Calculated properties

At the DFT-r2SCAN level, CoNi2H2 (space group Immm) shows a cell volume V of 73.40 Å³ and a number of formula units Z of 2.

According to AM05, BeHg3Se2Te2 (space group Pmm2) has a volume of the unit cell of 228.8 Å³, a number of atoms in the cell of 8 and a volume per atom of 28.60 Å³.

At the DFT-r2SCAN level, PtCdSn (space group Pnma) shows a volume of the conventional unit cell (12 atoms) of 244.2 Å³.

According to DFT-PBE, Sc3Mg (space group P63/mmc) has a unit-cell volume (8 atoms) of 193.4 Å³.

According to DFT-HSE06, Nb4W2Si3Ge (space group Amm2) has a unit cell volume of 306.9 Å³ and a number of formula units Z of 2.

At the DFT-PBE level, H6Si5O7 (space group C2) shows a unit cell volume of 646.2 Å³, a number of atoms in the cell of 36 and a volume per atom of 17.95 Å³.

At the r2SCAN+rVV10 level, CsPt2Te3 (space group P-3m1) shows a conventional cell volume of 398.4 Å³ and a number of atoms in the cell of 12.

According to PET-MAD-S 1.6 (machine-learned potential), Mg2LaRh (space group Cmcm) has a unit cell volume (Z = 4) of 363.9 Å³ and a volume per atom of 22.74 Å³.

At the r2SCANh level, TiOF2 (space group P4bm) shows a unit cell volume (8 atoms) of 110.8 Å³.

At the r2SCAN+D3(BJ)-ATM level, CdZnSeTe (space group I212121) shows a volume of the unit cell of 450.9 Å³ and a number of formula units Z of 4.

According to SevenNet-l3i5 (machine-learned potential), Fe2Au3Ge (space group P63/mmc) (remark: doubtful: it relaxed to a cell whose proportions differ from the given one's by over 8%) has a volume of the conventional unit cell (12 atoms) of 216.3 Å³ and a volume per atom of 18.02 Å³.

At the r2SCAN0 level, SrGaScS4 (space group P4/nbm) shows a cell volume V of 347.5 Å³ and a number of formula units Z of 2.

According to PET-OMat-S (machine-learned potential), FeGa3 (space group P42/mnm) has a conventional cell volume (16 atoms) of 257.2 Å³.

At the PET-OMat-S (machine-learned potential) level, CoNiSi2 (space group P21) shows a cell volume of 88.68 Å³ and a number of formula units Z of 2.

According to DFT-PBEsol, InLa2 (space group I4/mmm) has a unit cell volume of 176.3 Å³ and a number of formula units Z of 2.

At the DFT-r2SCAN level, PrFeOS2 (space group Pbcm) shows a unit cell volume of 363.0 Å³ and a number of formula units Z of 4.